First-principles data

Within r2SCAN, BiInF4 in C2/c is found to have a volume of the unit cell (Z = 4) of 467.7 Å³.
tetragonal chalcocite (Cu2S) was studied in HSE06, where its unit-cell volume (12 atoms) equals 181.4 Å³.
Within r²SCAN+rVV10, H2 Hf1 Se1 in R-3m, rhombohedral is found to have a volume of the conventional unit cell (hexagonal axes) of 305.5 Å³ and a number of formula units Z of 6.
Within r2SCAN, Zr12RhIn3 intermetallic in P4/mmm, tetragonal is found to have a unit cell volume (16 atoms) of 348.0 Å³ and a volume per atom of 21.75 Å³.
Within r²SCAN+rVV10, RbPbYTe3 (rubidium lead yttrium telluride) in P21/m, monoclinic is found to have a cell volume of 467.4 Å³ and a number of formula units Z of 2.
Within PBEsol, Ca2AuN (calcium gold nitride) in R-3m, rhombohedral is found to have a unit cell volume (hexagonal axes) of 234.8 Å³ and a number of formula units Z of 3.
Within r2SCAN, CeMg2Si2-type BaPd2As2 is found to have a cell volume (Z = 1) of 111.4 Å³.
Within r2SCAN, La3InTh2N4 (lanthanum indium thorium nitride) in P63/mmc, hexagonal is found to have a cell volume (20 atoms) of 417.8 Å³.
Within r2SCAN, Hf2MnSi2 (hafnium manganese silicide) in C2/m, monoclinic is found to have a cell volume (20 atoms) of 322.6 Å³.
C1 F1 Hg1 K1 O3 in P-6m2, hexagonal was studied in PET-OMat-S (machine-learned potential), where its unit-cell volume (Z = 1) equals 108.8 Å³.
Within PBEsol, CaY2O in R-3m is found to have a unit cell volume (hexagonal axes, Z = 3) of 287.3 Å³.
CaMg2La intermetallic in Immm, orthorhombic was studied in HSE06, where its unit cell volume equals 252.9 Å³, its number of formula units Z equals 2 and its volume per atom equals 31.61 Å³.
InI (indium iodide) in Cmcm, orthorhombic was studied in optB86b-vdW, where its unit cell volume (8 atoms) equals 291.9 Å³.
Sc2HfGa6 intermetallic in P6/mmm, hexagonal was studied in r2SCAN, where its cell volume (9 atoms) equals 155.2 Å³.
Br2 Ca1 Hg1 O1 in P21/c, monoclinic was studied in r2SCAN, where its unit-cell volume (Z = 4) equals 495.6 Å³.
CdSn5S6 (cadmium tin sulfide) in Cmm2, orthorhombic was studied in rVV10, where its volume of the unit cell equals 629.5 Å³ and its number of formula units Z equals 2.
Er2 O2 Sb1 in I4/mmm, tetragonal was studied in PBEsol, where its unit-cell volume equals 190.3 Å³, its number of atoms in the cell equals 10 and its volume per atom equals 19.03 Å³.
SrNiF4 (strontium nickel fluoride) in Cmc21, orthorhombic was studied in PBE+U, where its unit-cell volume equals 335.0 Å³ and its number of atoms in the cell equals 24.
HfAg intermetallic in P4/nmm, tetragonal was studied in PBEsol, where its cell volume equals 74.99 Å³ and its number of formula units Z equals 2.
Hf4InGa intermetallic in Cmmm, orthorhombic was studied in r2SCAN, where its unit cell volume (12 atoms) equals 249.1 Å³.
Within r²SCAN+D4, MoBr3 (molybdenum bromide) in Pmmn, orthorhombic is found to have a cell volume of 472.2 Å³ and a number of formula units Z of 4.
Ni3AuSn2Sb (nickel gold tin antimonide) in P1, triclinic was studied in PET-OMat-S (machine-learned potential), where its unit-cell volume (Z = 1) equals 123.7 Å³.
rock-salt RbI was studied in PBEsol, where its unit-cell volume equals 387.9 Å³, its number of formula units Z equals 4 and its volume per atom equals 48.49 Å³.
Cd1 O7 Sb2 Zn1 in Imma, orthorhombic was studied in r2SCAN, where its conventional cell volume (44 atoms) equals 527.5 Å³.